Computed values

r2SCAN meta-GGA gives Y2TiSi2 (No. 127) an elastic shear modulus of 67.8 GPa, a Young's modulus of 163 GPa, a Poisson's ratio of 0.20, a mass per unit volume of 4.40 g/cm^3, a bulk modulus −V(∂P/∂V) of 91.9 GPa and an AU of 0.23. r2SCAN meta-GGA gives Sc3NiRu2Sn3 (P-62m) a ΔHf of -0.60 eV/atom. r2SCAN meta-GGA predicts that BaBAsO5 (P3121) has a C11 of 135 GPa, a C12 of 56.5 GPa, a C13 of 38.6 GPa, a C33 of 229 GPa, a C44 of 35.8 GPa and a C14 of -0.7 GPa. r2SCAN meta-GGA gives the (001) surface plane of chalcopyrite ZnSnN2 (No. 122) (terminated by Sn (out of ZnSn), with 2 N beneath, from the bulk band edges) an E_vac − E_VBM of 5.28 eV. r2SCAN+SOC predicts that UCo2In (No. 225) (remark: doubtful) has a density of states within about 0.2 eV of the Fermi energy of 0.943 states/eV per atom, a highest spin magnetic moment among all atomic sites of 2.034 μ_B and a largest orbital moment magnitude on any atom of 0.955 μ_B. r2SCAN meta-GGA gives LaLuCu2O6 (No. 155) a lattice constant a of 5.449 Å, a unit-cell edge length c of 12.84 Å, a mass per unit volume of 8.101 g/cm^3, an average nearest-neighbor distance ⟨dNN⟩ of 2.018 Å, a minimum first-shell distance around Cu of 1.935 Å and a largest Cu–ligand distance in the first coordination shell of 1.965 Å. r2SCAN with HSE06 band edges predicts that a holmium-on-yttrium substitution (Ho(Y)) in T-YTaO4 (No. 88) (in the growth that favours it most) (remark: further charges may be stable) has a formation energy for EF in the middle of the band gap of 0.21 eV. r2SCAN meta-GGA predicts that Ca3LaIn4 (No. 123) has a volume of 28.9 Å^3/atom. r2SCAN meta-GGA gives NdFeSi (No. 129) an unscreened Drude plasma energy of 2.04 eV, a ħω of the lowest plasmon of 15.28 eV, an opaque-surface solar absorptance α_sol of 49 %, a VLT (10 nm film) of 35 % and an average imaginary part of the interband relative permittivity (800–2500 nm) of 32. HSE06 hybrid DFT gives TiSn(BO3)2 (No. 148) a theoretical band gap of 3.21 eV. r2SCAN+rVV10 with HSE06 band edges predicts that hexagonal LaSeF (0001) with a fcc Pt (111) overlayer (remark: this method failed a lab check: a barrier's change between two metals on one substrate) has an n-SBH of 0.730 eV and a p-SBH of 1.72 eV. HSE06 + SOC gives holes in HPC-Bi2O3 a S (600 K, doping 1e+18 cm⁻³) of 714 μV/K, a S (600 K, doping 1e+19 cm⁻³) of 515 μV/K, a S (600 K, doping 1e+20 cm⁻³) of 316 μV/K and a S (600 K, doping 1e+21 cm⁻³) of 114 μV/K. r2SCAN+rVV10 with HSE06 band edges gives silicon at an interstitial site (Si(i)) in hexagonal BN a ZPL energy for electron capture by the +1 charge state of 2.97 eV, a structural relaxation energy after a defect of charge +1 captures an electron of 1.45 eV, a PL peak position for radiative electron capture by the +1 charge state of 1.51 eV and an emission bandwidth at 300 K for electron capture by a center of charge +1 of 0.75 eV. r2SCAN meta-GGA predicts that ScMgZr (No. 129) has an unscreened Drude plasma energy of 3.32 eV, a lowest bare plasma energy over all polarisations of 1.89 eV, a ħω of the lowest plasmon of 13.83 eV, a Q_LSP (−ε′/ε″) at 633 nm of 0.44, an opaque-surface solar absorptance α_sol of 35 % and a VLT (10 nm film) of 25 %. HSE06 hybrid DFT predicts that KInS2 (No. 15) has a theoretical band gap of 3.20 eV. HSE06 + SOC gives Si2Te3S (Cm) a thermopower S (undoped, best-conducting direction, 900 K) of -528 μV/K, a zero-doping Seebeck coefficient at 900 K in the second most conductive principal direction of -537 μV/K and a zero-doping Seebeck coefficient at 900 K in the third most conductive principal direction of -207 μV/K. r2SCAN meta-GGA gives Ta2PtPd (No. 38) a volume of 16.4 Å^3/atom. DFT (PBEsol) predicts that Nb4W2AgCu (No. 166) (remark: without LO-TO splitting) has a highest optical phonon frequency at Γ of 211 cm-1. r2SCAN with HSE06 band edges predicts that a barium monovacancy (V(Ba)) in Ba2CaWO6 (No. 87) (remark: further charges may be stable) has a (1-/2+) CTL below the CBM of 3.48 eV, a (2-/1-) CTL above the VBM of 1.22 eV and a (2-/1-) CTL below the CBM of 3.11 eV. r2SCAN meta-GGA gives ScZr2Zn (Cm) a spectral extent of optical hyperbolicity of 0.00 eV and an average imaginary part of the interband relative permittivity (800–2500 nm) of 45. an independent-particle absorption spectrum (r2SCAN, shifted to HSE06's gap) predicts that CdTiO3 (Pnma) (gap: HSE06, wavelength: 589, thickness: 500) has a theoretical absorption onset offset E_onset − Eg of 0.21 eV, a RI at 589 nm of 2.47 and a Δn at 589 nm of 0.022. r2SCAN+U predicts that Li3Ni2SbO6 (No. 12) has a m* of holes at 13° from the c-axis of 4.7 m_e, a b-axis hole mass mh,b of 8.5 m_e and an effective mass of holes at 13° to the bc-plane normal of 10 m_e. DFT (PBEsol) predicts that AlNb4 (No. 87) has a density of states within about 0.2 eV of the Fermi energy of 1.198 states/eV per atom, a c11 of 209.4 GPa, a c12 of 143.1 GPa, a c13 of 133.9 GPa, a c33 of 208.9 GPa and a c44 of 59.41 GPa. r2SCAN with HSE06 band edges gives Mo on Mg's site in Ba2MgMoO6 (Fm-3m) (in the growth that favours it most) (remark: further charges may be stable) a formation energy for EF in the middle of the band gap of -5.51 eV.